DFT results

According to r²SCAN, amorphous Cu–P–N (59 at.% Cu, 16 at.% P and 25 at.% N) (remark: a learned potential made the glass) has a density of 6.225 g/cm³, a mean coordination of 8.567, a mean bond length of 2.475 Å and a formation energy of 0.093 eV/atom.
At the r²SCAN level, KLu$_{2}$FeS$_{6}$ (R$\bar{3}$) shows a density of 4.394 g/cm³, a mean distance to the nearest neighbour of 2.482 Å, a lattice constant a of 7.024 Å, a lattice constant c of 16.91 Å and a mean distance from the S site to its first shell of neighbours of 2.341 Å.
According to r²SCAN, Na$_{4}$Au$_{3}$Al (I4/mcm) has a density of 6.75 g/cm³, an energy above competing phases of 8 meV/atom, a cohesive energy of 2.62 eV/atom and a states at Fermi level of 0.27 per eV per atom.
At the r²SCAN level, Ca$_{2}$YP$_{2}$ (P$\bar{3}$m1) shows a density of 2.57 g/cm³, an energy above competing phases of 78 meV/atom, a cohesive energy of 4.37 eV/atom and a states at Fermi level of 0.23 per eV per atom.
At the r²SCAN level, W$_{2}$MoSiC$_{4}$ (P3m1) (P3m1 order with 30% unlike pairs) shows a density of 9.272 g/cm³, a mean distance to the nearest neighbour of 1.965 Å, a lattice constant a of 3.116 Å and a lattice constant c of 22.98 Å.
At the r²SCAN+rVV10 level, amorphous titanium hafnium silicon oxide (Ti$_{0.67}$Hf$_{0.23}$Si$_{0.1}$O$_{2}$) (remark: a learned potential made the glass) shows a density of 5.114 g/cm³, a Young's modulus of 123.934 GPa, a mean coordination of the cations of 5.655, a mean bond length of 1.961 Å and a formation energy of -3.351 eV/atom.
According to r²SCAN, MgZn$_{6}$S$_{7}$ (R3m) has a density of 3.804 g/cm³, a mean distance to the nearest neighbour of 2.338 Å, a lattice constant a of 3.835 Å, a lattice constant c of 65.90 Å and a mean distance from the S site to its 4 nearest neighbours of 2.351 Å.
According to r²SCAN, Nb$_{4}$Co$_{2}$N (Fd$\bar{3}$m) has a density of 8.57 g/cm³, an energy above competing phases of -6 meV/atom, a cohesive energy of 6.24 eV/atom and a states at Fermi level of 0.57 per eV per atom.